First-principles data

Sb2Po2S [R-3m] by r²SCAN+rVV10 -> shear modulus μ 19 GPa, E 48 GPa
4H-silicon carbide [No. 186], pair made of a substitutional nitrogen impurity at the carbon site and a substitutional titanium impurity at the silicon site by HSE06 hybrid DFT -> complex binding energy for (N_C–Ti_Si)[+1] formed from N_C[+1] + Ti_Si[0] (> 0 is attractive) 0.53 eV, complex binding energy for (N_C–Ti_Si)[0] formed from N_C[+1] + Ti_Si[−1] (> 0 is attractive) 1.34 eV
monoclinic SnCrO4 [No. 12] by r²SCAN+U -> E_hull 80 meV atom⁻¹, crystal density 5.99 g/cm3, formation enthalpy with spin-orbit coupling -1.938 eV/atom
Ti2Fe3Ir [P63/mmc] by r2SCAN meta-GGA -> dNN(Fe–Fe) 2.36 angstrom, minimum iron–iridium bond distance d_min 2.50 angstrom, minimum titanium–iridium bond distance d_min 2.84 angstrom
triclinic C22H24N4O10 [No. 2] by r²SCAN+rVV10 -> heat of formation -0.4 eV/atom
BaZnOS [Pca21] by r2SCAN meta-GGA -> elastic tensor component C11 138 GPa, elastic tensor component C12 12.4 GPa, elastic tensor component C13 25.8 GPa, elastic tensor component C22 75.9 GPa, elastic tensor component C23 -6.2 GPa, elastic tensor component C33 154 GPa
MgO, Ag migration by the interstitial mechanism, rock-salt, charge +1 by RPA+ on HSE06's orbitals (remark: this method missed its lab check) -> 3D migration barrier 0.12 eV
tetragonal Al2NbTi5 [No. 139] by r2SCAN meta-GGA -> elastic tensor component C11 206 GPa, elastic tensor component C12 59.5 GPa, elastic tensor component C13 95.4 GPa, elastic tensor component C33 169 GPa, elastic tensor component C44 76.1 GPa, elastic tensor component C66 18.1 GPa